Simulation summary

| Crystal | Space group | System | experimental value | Method | Result |
|---|---|---|---|---|---|
| CoNi2Ga | P4/mmm | -1% [001] uniaxial strain | - | PBEsol+DMFT | γ 76.80 mJ/(mol K²) |
| MgAg5 | P-62m | - | - | r2SCAN meta-GGA | distance to the convex hull 7 meV/atom; E_coh per atom 2.76 eV/atom; total DOS at the Fermi energy 0.27 per eV per atom; bare Sommerfeld coefficient 3.84 mJ/(mol K²); mass density 8.96 g/cm^3 |
| K2HfRuO6 | Fm-3m | on the lattice of K2NbRuO6 | - | PBEsol+DMFT | γ 29.52 mJ/(mol K²) |
| Tl3U3ZrS8 | R-3m | - | - | r2SCAN+rVV10 | distance to the convex hull 63 meV/atom; E_coh per atom 5.13 eV/atom; total DOS at the Fermi energy 0.18 per eV per atom; bare Sommerfeld coefficient 6.3 mJ/(mol K²); mass density 6.79 g/cm^3; ΔH_f (incl. SOC) -1.381 eV/atom |
| LaNi2Al10 | Cmcm | - | - | r2SCAN meta-GGA | distance to the convex hull 48 meV/atom; E_coh per atom 4.14 eV/atom; total DOS at the Fermi energy 0.49 per eV per atom; bare Sommerfeld coefficient 14.9 mJ/(mol K²); mass density 4.20 g/cm^3 |
| Fe3B2 | P4/mbm | - | - | r2SCAN, harmonic | ratio of the frequencies just above and just below the lowest phonon gap in r2SCAN (1 for a gapless spectrum) 1.46; vibrational zero-point energy at the r²SCAN level 67.6 meV/atom; S_vib(298 K, r2SCAN) 84.5 J/(mol K) |
| Hf2V3Pt | R-3m | - | - | r2SCAN meta-GGA | distance to the convex hull 0.0 meV/atom; E_coh per atom 5.89 eV/atom; total DOS at the Fermi energy 0.81 per eV per atom; bare Sommerfeld coefficient 11.46 mJ/(mol K²); mass density 12 g/cm^3; ΔH_f (incl. SOC) -0.494 eV/atom |
| Na2C3O2 | C2/c | - | - | r2SCAN meta-GGA | entropy of lattice vibrations at 50 K 10.5 J/(mol K); entropy of lattice vibrations at 100 K 42.7 J/(mol K); entropy of lattice vibrations at 200 K 102.9 J/(mol K); entropy of lattice vibrations at 298 K 148.4 J/(mol K); entropy of lattice vibrations at 600 K 242.9 J/(mol K); entropy of lattice vibrations at 1000 K 322.7 J/(mol K) |
| Ca3Au2Sn3 | Cmcm | - | - | r2SCAN meta-GGA | distance to the convex hull 17 meV/atom; E_coh per atom 3.63 eV/atom; total DOS at the Fermi energy 0.35 per eV per atom; bare Sommerfeld coefficient 6.64 mJ/(mol K²); mass density 7.07 g/cm^3; ΔH_f (incl. SOC) -0.785 eV/atom |
| FeB | I41/amd | - | FeB (Pnma): Sommerfeld coefficient 10.33 mJ/(mol K²) | PBEsol+DMFT | γ 31.92 mJ/(mol K²) |
| LaZnBi2 | I4/mmm | - | - | r2SCAN+rVV10 | distance to the convex hull 86 meV/atom; E_coh per atom 3.35 eV/atom; total DOS at the Fermi energy 0.40 per eV per atom; bare Sommerfeld coefficient 3.80 mJ/(mol K²); mass density 9.31 g/cm^3; ΔH_f (incl. SOC) -0.581 eV/atom |
| Li16Ta2ON8 | R-3 | - | - | r2SCAN meta-GGA | heat capacity at constant volume (50 K) 30 J/(mol K); heat capacity at constant volume (100 K) 127 J/(mol K); heat capacity at constant volume (200 K) 343 J/(mol K); heat capacity at constant volume (298 K) 475 J/(mol K); heat capacity at constant volume (600 K) 613 J/(mol K); heat capacity at constant volume (1000 K) 651 J/(mol K) |
| Ge3SiO8 | P21/c | - | - | a learned potential, harmonic, on a structure that the potential relaxed and DFT didn't | upper-to-lower edge frequency ratio of the lowest phonon band gap (machine-learning potential, 1 if no gap) 1; zero-point energy from a machine-learned potential 93.5 meV/atom; vibrational entropy at 298 K by a learned potential 138 J/(mol K) |
| SiO2 | C2/m | - | SiO2 (phase not stated): standard entropy 41.5 J/(mol K) (298 K) | r2SCAN, harmonic | ratio of the frequencies just above and just below the lowest phonon gap in r2SCAN (1 for a gapless spectrum) 1; vibrational zero-point energy at the r²SCAN level 108.3 meV/atom; S_vib(298 K, r2SCAN) 24.6 J/(mol K) |
| Pt4Ni5(100) surface | I4/mmm | 7.8 Å thick | - | PBEsol+DMFT | γ 93.96 mJ/(mol K²) |
| Ti2CuAu3 | P4mm | - | - | PBEsol+DMFT | γ 15.396 mJ/(mol K²) |